Simulation summary

According to PBE, TaWN2 [P-3m1] has a volume of the unit cell (Z = 1) of 42.24 Å³.
At the HSEsol level, CaBi2O6 [P-31m] shows a volume of the unit cell (Z = 1) of 128.6 Å³ and a volume per atom of 14.29 Å³.
According to PBEsol, Ti2Al2BaO8 [P-3] has a volume of the unit cell of 210.7 Å³ and a number of atoms in the cell of 13.
According to HSEsol, Ni3TeO6 (nickel orthotellurate) [R3] has a volume of the unit cell (hexagonal axes) of 301.8 Å³ and a number of formula units Z of 3.
At the r²SCAN level, AlGa8Pd6 [R-3] shows a volume of the unit cell (hexagonal axes) of 725.2 Å³ and a number of atoms in the cell of 45.
According to r²SCAN, Cu5Ni7 [Pmm2] has a volume of the unit cell of 130.2 Å³ and a number of atoms in the cell of 12.
According to r²SCAN, CdNH3F2 [R3m] has a volume of the unit cell (hexagonal axes) of 205.6 Å³ and a number of atoms in the cell of 21.
At the revPBE+D3 level, In2Li2GeS6 [Cc] shows a volume of the unit cell of 937.6 Å³, a number of atoms in the cell of 44 and a volume per atom of 21.31 Å³.
According to r²SCAN, Ir7Ru6U4 [C2/m] has a volume of the unit cell of 543.7 Å³, a number of atoms in the cell of 34 and a volume per atom of 15.99 Å³.
According to r²SCAN+D3(BJ), α-silver(II) fluoride [Pbca] has a volume of the unit cell (Z = 4) of 163.5 Å³.
At the r²SCAN+rVV10 level, ScLiCs2Cl6 [R-3m] shows a volume of the unit cell (hexagonal axes) of 1611 Å³ and a number of formula units Z of 6.
According to r²SCAN, Cd3Li2B2S7 [P1] has a volume of the unit cell of 292.2 Å³, a number of atoms in the cell of 14 and a volume per atom of 20.87 Å³.
According to r²SCAN, GaIn3P4 [Amm2] has a volume of the unit cell (16 atoms) of 410.2 Å³.
According to r²SCAN, In3Cr5Si2 [P-1] has a volume of the unit cell of 675.6 Å³ and a number of formula units Z of 4.
According to PET-MAD-S 1.6 (machine-learned potential), Rh2ThSi2 [I4/mmm] has a volume of the unit cell of 168.9 Å³ and a number of atoms in the cell of 10.
At the r²SCAN+rVV10 level, Mn4ZnS5 [R3m] shows a volume of the unit cell (hexagonal axes) of 621.9 Å³ and a number of atoms in the cell of 30.
According to r²SCAN, willemite (zinc silicate) has a volume of the unit cell (hexagonal axes) of 1564 Å³ and a number of atoms in the cell of 126.
At the vdW-DF-cx level, CTe2 [P42/mnm] shows a volume of the unit cell (Z = 2) of 201.1 Å³.
At the LDA level, VTaC2 [R-3m] shows a volume of the unit cell (hexagonal axes) of 116.5 Å³ and a number of atoms in the cell of 12.
At the r²SCAN+rVV10 level, Al2SeS [R3m] shows a volume of the unit cell (hexagonal axes) of 280.1 Å³ and a number of atoms in the cell of 12.
At the r²SCAN level, MnMgCaN2 [P-3m1] shows a volume of the unit cell (10 atoms) of 128.7 Å³.
According to PBEsol, Pb6STe5 [C2/m] has a volume of the unit cell (Z = 2) of 763.4 Å³ and a volume per atom of 31.81 Å³.
According to HSE06, MgSr2Sb2 [Cmc21] has a volume of the unit cell (Z = 4) of 684.0 Å³.
According to r²SCAN, MoNbTi [P3m1] has a volume of the unit cell (Z = 1) of 50.05 Å³.